DFT results

Task: estimate the r2SCAN result for trigonal Sc$_{3}$MgGa$_{2}$ in P$\bar{3}$m1, No. 164.
Answer: K$_{0}$ 72 GPa

Q: What does GAM give for trigonal LaBiCu$_{2}$O$_{4}$ in P$\bar{3}$m1, No. 164?
A: The K$_{0}$ is 90 GPa.

Task: estimate the r2SCAN result for tetragonal CaRhAlSi$_{2}$ in I$\bar{4}$m2, No. 119.
Answer: K$_{0}$ 114 GPa

Task: estimate the r2SCAN result for tetragonal Cu$_{2}$AgAu$_{3}$ in P4/mmm, No. 123.
Answer: K$_{0}$ 145 GPa

Task: estimate the r2SCAN+rVV10 result for orthorhombic LaIr$_{2}$B$_{2}$ in Fddd, No. 70.
Answer: K$_{0}$ 202 GPa

Task: estimate the r2SCAN result for orthorhombic YCu$_{5}$Al$_{7}$ in Imm2, No. 44.
Answer: K$_{0}$ 120 GPa

Task: estimate the r2SCAN result for tetragonal SrPdPtGe$_{2}$ in P4/nmm, No. 129.
Answer: K$_{0}$ 105 GPa

Task: estimate the r2SCAN result for hexagonal La$_{2}$PdPtP$_{2}$ in P$\bar{6}$m2, No. 187.
Answer: K$_{0}$ 116 GPa

Q: What does PET-OMat, Reuss's bound at 300 K, on a structure that the potential relaxed and DFT didn't give for sphalerite ZnSe?
A: The K$_{0}$ is 54 GPa.
In experiments on it, the bulk modulus is 64.7 GPa (zincblende, low-temperature limit).

Q: What does r2SCAN give for monoclinic ZrNb$_{3}$N$_{5}$ in Cm, No. 8?
A: The K$_{0}$ is 253 GPa.

Q: What does r2SCAN give for tetragonal SrCuAl$_{2}$Si in I4mm, No. 107?
A: The K$_{0}$ is 78 GPa.

Task: estimate the r2SCAN result for rhombohedral La$_{2}$Ni$_{3}$Rh in R$\bar{3}$m, No. 166.
Answer: K$_{0}$ 119 GPa